Simulation summary

Mg2CdBr6·12H2O (R-3); r²SCAN+rVV10 shifted to the HSE06 gap; static index of refraction (electronic only) 1.65; optical dielectric constant 2.71; optical constant n at 589 nm 1.67; static electronic birefringence 0.015; 589 nm birefringence 0.016; reciprocal dispersive power 37